Simulation summary

AuCa4Rh (C2/c) | r2SCAN meta-GGA | ε1 at 633 nm: -6.8 | ε2 at 633 nm: 11